Cs4InI5 in I4, no. 79
functional: the RPA on a reaction (on r2SCAN's orbitals)
energy to liberate solid I (RPA): 0.75 eV per I atom